Calculated properties

Crystal & Symmetry & Functional & Elastic shear modulus [GPa] & E-modulus [GPa] & Poisson ratio & ρ [g/cm3] & Bulk modulus of elasticity [GPa] & Universal elastic anisotropy (A$_U$) \\
\hline
Sr$_2$PtCuAl$_4$ & Amm2 & r²SCAN & 39.4 & 96.6 & 0.23 & 5.12 & 57.1 & 0.59 \\